Simulation summary

With r²SCAN+rVV10, we obtain for LaMgSb2 (space group P4/nmm) an elastic tensor component C11 of 96.1 GPa, an elastic tensor component C12 of 35.7 GPa, an elastic tensor component C13 of 35.8 GPa, an elastic tensor component C33 of 86.4 GPa, an elastic tensor component C44 of 32.6 GPa and an elastic tensor component C66 of 39.5 GPa.
With r²SCAN+rVV10, we obtain for HfVTe4 (space group P2/m) an elastic tensor component C46 of 5.5 GPa.
With r²SCAN, we obtain for Pd2OF3 (space group Pm, #6) an elastic tensor component C46 of 1.7 GPa.
With r²SCAN, we obtain for Zr6Zn23B (space group Fm-3m, #225) an elastic tensor component C11 of 173 GPa, an elastic tensor component C12 of 87.1 GPa and an elastic tensor component C44 of 83.6 GPa.
With r²SCAN, we obtain for ScMgZn10 (space group Pmmm, #47) an elastic tensor component C44 of 35.4 GPa, an elastic tensor component C55 of 44.0 GPa and an elastic tensor component C66 of 54.3 GPa.
Calculations on C12H12BN8Tl (space group P-1, #2) with r²SCAN+rVV10 yield an elastic tensor component C24 of -1.1 GPa, an elastic tensor component C25 of -1.8 GPa, an elastic tensor component C26 of -0.1 GPa, an elastic tensor component C34 of -1.1 GPa, an elastic tensor component C35 of 3.6 GPa and an elastic tensor component C36 of -2.3 GPa.
Calculations on FeCrV4O12 (space group C2) with r²SCAN+U yield an elastic tensor component C46 of -7.4 GPa.
With r²SCAN+rVV10, we obtain for K2Au2P2Se6 (space group C2/m, #12) an elastic tensor component C44 of 3.2 GPa, an elastic tensor component C55 of 6.3 GPa, an elastic tensor component C66 of 2.5 GPa, an elastic tensor component C15 of 1.6 GPa, an elastic tensor component C25 of 1.5 GPa and an elastic tensor component C35 of -10.5 GPa.
With r²SCAN+rVV10, we obtain for BiInS2 (space group P21/m, #11) an elastic tensor component C11 of 72.9 GPa, an elastic tensor component C12 of 31.9 GPa, an elastic tensor component C13 of 20.9 GPa, an elastic tensor component C22 of 84.5 GPa, an elastic tensor component C23 of 23.5 GPa and an elastic tensor component C33 of 152 GPa.
With r²SCAN, we obtain for Cu2ZnO4 (space group I41/amd, #141) an elastic tensor component C11 of 274 GPa, an elastic tensor component C12 of 69.4 GPa, an elastic tensor component C13 of 57.5 GPa, an elastic tensor component C33 of 87.3 GPa, an elastic tensor component C44 of 33.2 GPa and an elastic tensor component C66 of 18.6 GPa.
With r²SCAN+U, we obtain for Ca2TaMoO6 (space group P21/c, #14) an elastic tensor component C44 of 86.2 GPa, an elastic tensor component C55 of 71.9 GPa, an elastic tensor component C66 of 115 GPa, an elastic tensor component C15 of -4.0 GPa, an elastic tensor component C25 of -10.1 GPa and an elastic tensor component C35 of 21.3 GPa.
Calculations on Sr19In8N7 (space group Fm-3m, #225) with r²SCAN+rVV10 yield an elastic tensor component C11 of 77.6 GPa, an elastic tensor component C12 of 23.7 GPa and an elastic tensor component C44 of 26.8 GPa.